First-principles data

technetium phosphide (Tc<sub>3</sub>P) (I-42m) by r²SCAN -> minimum optical phonon frequency at q = 0 31 cm-1, highest zone-centre vibrational wavenumber excluding the longitudinal-optical (LO) shift 450 cm-1
yttrium titanium ruthenium oxide (YTiRuO<sub>6</sub>) (P1) by r²SCAN -> minimum optical phonon frequency at q = 0 105 cm-1